Simulation summary

Ba2CaTeO6 (Fm-3m) | r2SCAN meta-GGA | rigidity modulus 71.8 GPa | E 179 GPa | transverse contraction ratio 0.25 | density 6.01 g/cm3 | bulk modulus B 118 GPa | universal anisotropy 0.08 [expt.: density = 6.04 g/cm³ (perovskite-type, X-ray density)]
cubic cadmium difluoride | r2SCAN meta-GGA | rigidity modulus 34.5 GPa | E 94.0 GPa | transverse contraction ratio 0.36 | density 6.39 g/cm3 | bulk modulus B 113 GPa | universal anisotropy 1.0 [expt.: shear modulus = 33 GPa, Poisson's ratio = 0.36 (fluorite, 295 K, Hill average of single-crystal constants, ultrasonic pulse), density = 6.382 g/cm³ (293 K, given as specific gravity), bulk modulus = 106 GPa]
BiP5 (P21/m) | r2SCAN meta-GGA | rigidity modulus 31.4 GPa | E 76.9 GPa | transverse contraction ratio 0.23 | density 4.54 g/cm3 | bulk modulus B 43.3 GPa | universal anisotropy 0.98
CsNbO<sub>2</sub>F<sub>2</sub> (Pc, #7) | r2SCAN meta-GGA | rigidity modulus 25 GPa | E 65 GPa
Fe<sub>5</sub>Co<sub>24</sub> (I-43m, #217) | r2SCAN meta-GGA | rigidity modulus 71 GPa | E 191 GPa
YRuPtGe<sub>2</sub> (I-4m2, #119) | r2SCAN meta-GGA | rigidity modulus 76.2 GPa | E 196 GPa | transverse contraction ratio 0.28 | density 9.95 g/cm3 | bulk modulus B 150 GPa | universal anisotropy 0.16
K<sub>3</sub>LaBi<sub>2</sub>Se<sub>6</sub> (C2/m, #12) | r2SCAN+rVV10 | rigidity modulus 22 GPa | E 56 GPa
Cu2O(SeO3) (P213) | r2SCAN+U | rigidity modulus 28 GPa | E 75 GPa
Nb<sub>3</sub>Mo<sub>3</sub>B<sub>4</sub> (Amm2, #38) | r2SCAN meta-GGA | rigidity modulus 195 GPa | E 475 GPa | transverse contraction ratio 0.22 | density 8.44 g/cm3 | bulk modulus B 283 GPa | universal anisotropy 0.06
Ba<sub>6</sub>IrO<sub>2</sub> (C2/c, #15) | r2SCAN+rVV10 | rigidity modulus 6.0 GPa | E 15.1 GPa | transverse contraction ratio 0.26 | density 4.54 g/cm3 | bulk modulus B 9.6 GPa | universal anisotropy 0.86
Ta4NbIn (C2/m) | r2SCAN meta-GGA | rigidity modulus 69.0 GPa | E 183 GPa | transverse contraction ratio 0.33 | density 13.9 g/cm3 | bulk modulus B 179 GPa | universal anisotropy 0.46
ordered YIn<sub>0.25</sub>Ga<sub>0.75</sub> (Pmm2, #25) | r2SCAN meta-GGA | rigidity modulus 45.1 GPa | E 111 GPa | transverse contraction ratio 0.23 | density 5.64 g/cm3 | bulk modulus B 69.2 GPa | universal anisotropy 0.42